DFT results

With r2SCAN+rVV10, we obtain for Gd3Au3Bi4 (space group I-43d) (remark: without LO-TO splitting) a highest phonon wavenumber at q = 0 (without LO–TO splitting) of 148 cm⁻¹.
With r2SCAN with HSE06's shift, we obtain for amorphous Sb20Ge19S45Te16 (remark: a learned potential made the glass; this method failed a lab check: Tauc gap, between like materials) a calculated Tauc gap of 1.403 eV.
Calculations on CaMnAlF7 (space group P2/m) with r2SCAN+U yield a modulus of rigidity of 35 GPa and an E-modulus of 90 GPa.
With r2SCAN+rVV10, we obtain for Sr2NiZn (space group R3m) an interband part of Im ε(ω) at a photon energy of 0.5 eV of 65, an interband part of Im ε(ω) at a photon energy of 0.75 eV of 31, an interband part of Im ε(ω) at a photon energy of 1 eV of 16, an interband part of Im ε(ω) at a photon energy of 1.25 eV of 17, an interband part of Im ε(ω) at a photon energy of 1.5 eV of 15 and an interband part of Im ε(ω) at a photon energy of 2 eV of 10.
Calculations on SnWO4 (space group P21/c) (evaluated at temperature T = 300 K) with r2SCAN yield a frequency at 50% cumulative lattice thermal conductivity of 36 cm⁻¹ and a frequency at 90% cumulative lattice thermal conductivity of 263 cm⁻¹.
Calculations on CaHe2SnF6 (space group Fm-3m) with r2SCAN yield a wavenumber of the lowest-lying optical phonon at the Brillouin zone centre (negative if imaginary) of 39.90 cm⁻¹, a mean clamped-ion dielectric constant of 1.876, an isotropically averaged refractive index n(λ → ∞) of 1.370 and a birefringence (n_e − n_o) of 0.000.
With r2SCAN+rVV10, we obtain for the 1L antimonene/IrTe2 interface an interfacial spacing of 3.05 Å and a vacuum level shift on adding the 2D layer of -0.777 eV.
Calculations on HgCd4Se5 (space group R3m) with HSE06 + spin-orbit coupling yield a S (undoped, τ ∝ 1/DOS, 600 K) of -720 uV/K and a S (undoped, τ ∝ 1/DOS, 900 K) of -477 uV/K.
With r2SCAN+rVV10, we obtain for SbAs2P (space group Pm) an interband part of Im ε(ω) at a photon energy of 0.5 eV of 15, an interband part of Im ε(ω) at a photon energy of 0.75 eV of 7.8, an interband part of Im ε(ω) at a photon energy of 1 eV of 7.3, an interband part of Im ε(ω) at a photon energy of 1.25 eV of 8.0, an interband part of Im ε(ω) at a photon energy of 1.5 eV of 12 and an interband part of Im ε(ω) at a photon energy of 2 eV of 21.
With r2SCAN, we obtain for Sc5GaN6 (space group Pmmm) a calculated density of 4.692 g/cc, an average nearest-neighbour interatomic distance of 2.217 Å, a lattice parameter along the a axis of 3.160 Å, a lattice parameter b of 4.496 Å, a lattice parameter c of 9.432 Å and a mean Ga-site bond distance (CN = 6) of 2.203 Å.
Calculations on K2Li4AsSb (space group Pmm2) with HISS (remark: without LO-TO splitting) yield a highest phonon wavenumber at q = 0 (without LO–TO splitting) of 442 cm⁻¹.
With r2SCAN, we obtain for Ce4B2N5 (space group C2/m) a formation enthalpy of -1.58 eV per atom.
Calculations on a neutral Mo vacancy in NaMo6Se8 (space group R-3) (30-atom cell, from the pure elements) with r2SCAN yield an E_form of 2.52 eV.
With r2SCAN, we obtain for Sc6Ag5Zn (space group Cmmm) a wavelength at the reflectance minimum of 540 nm and a reflectance at the dip of 34 %.
Calculations on La3RuPt (space group P21/c) with r2SCAN yield an ω_p of 2.11 eV, a root-mean-square Fermi velocity of 2.36 ×10⁵ m/s, a ρλ of 27.9 ×10⁻¹⁶ Ω m², a min. plasma freq. of 1.90 eV, an ω_p,max of 2.37 eV and a ρ × λ (best axis) of 22.4 ×10⁻¹⁶ Ω m².
With r2SCAN+rVV10, we obtain for a (121)-oriented surface of Hg2SnSiAs4 (space group I-4) a surface energy γ of 0.66 J m⁻².
Calculations on Hf4AlC2P (space group P-6m2) with r2SCAN yield an absorption cross section per unit volume of a small sphere in water from 400 to 700 nm of 14 μm²/μm³ and an absorption cross section per unit volume of a small sphere in water from 700 to 1350 nm of 6.0 μm²/μm³.
Calculations on Zr4CTe5 (space group C2/m) with r2SCAN+rVV10 yield an interband part of Im ε(ω) at a photon energy of 3 eV of 9.9 and an interband part of Im ε(ω) at a photon energy of 5 eV of 9.2.
Calculations on GeC7 (space group P-43m) with LDA+SOC (remark: doubtful: it includes the strain energy of another functional's geometry) yield an enthalpy of mixing ΔH_mix with respect to pure Fd-3m germanium and Fd-3m carbon of 737.2 meV per atom.
Calculations on a-Ga-Sn-In-O (cation ratio Ga:Sn:In = 59:33:8) with r2SCAN (remark: a learned potential made the glass) yield an ε_s of 13.553.
With r2SCAN, we obtain for V2CrFe (space group Fm-3m) a modulus of rigidity of 95.8 GPa, an E-modulus of 224 GPa, a Poisson's ratio ν of 0.17, a calculated density of 6.85 g/cc, a bulk modulus of 113 GPa and a universal elastic anisotropy (A_U) of 0.06.
Calculations on In2GaSn (space group Fm-3m) with r2SCAN yield an interband part of Im ε(ω) at a photon energy of 3 eV of 4.4 and an interband part of Im ε(ω) at a photon energy of 5 eV of 0.95.
Calculations on Mg2AlSi2 (space group P4/mbm) with r2SCAN yield a modulus of rigidity of 28.2 GPa, an E-modulus of 75.2 GPa, a Poisson's ratio ν of 0.33, a calculated density of 2.45 g/cc, a bulk modulus of 72.7 GPa and a universal elastic anisotropy (A_U) of 2.6.
Calculations on beta-InSe (space group P63/mmc) (-1% uniaxial strain along [1-100]) with r2SCAN+D3(BJ)-ATM yield a volume of 29.7 Å³/atom.
With MS2, we obtain for MnAu5 (space group P-62m) (at 9 GPa) an electronic density of states near the Fermi level (within about 0.2 eV) of 0.368 states/eV per atom, a spin polarisation of the electronic states near the Fermi level of -23.47 % and a largest atomic spin magnetic moment of 4.120 Bohr magnetons.
Calculations on MoPt2-type VPt2 (space group Immm) with r2SCAN yield a NN Pt–Pt separation of 2.70 Å and a NN V–Pt separation of 2.71 Å.
With r2SCAN+D3(BJ), we obtain for C2H6O6 (space group P21/c) (at 1.5 GPa) (remark: doubtful) a hole effective mass m_h* harmonically averaged over directions of 1.571 m_e.
With r2SCAN, we obtain for LiSc5Zr3N9 (space group Cm) a modulus of rigidity of 159 GPa and an E-modulus of 381 GPa.
When CuSO4 (Pnma) is measured, the ordered moment is 0.83 μB (for Cu, 4.2 K). Calculations on CuSO4 (space group Pban) with HSE06 yield a magnitude of the largest Cu magnetic moment within atomic spheres of 0.78 Bohr magnetons.
With PET-OMat-S (machine-learned potential), we obtain for La2FeIr4Sn3 (space group P-4m2) a wavenumber of the lowest-lying optical phonon at the Brillouin zone centre (negative if imaginary) of 35.48 cm⁻¹.
With r2SCAN, we obtain for Mn3PtSb2 (space group P-4m2) a modulus of rigidity of 36 GPa and an E-modulus of 94 GPa.
With r2SCAN+rVV10 shifted to the HSE06 gap, we obtain for FrKS (space group P4/nmm) a real part of the refractive index at 589 nm with the electric field perpendicular to c of 2.00 and a c-axis refractive index at 589 nm of 2.06.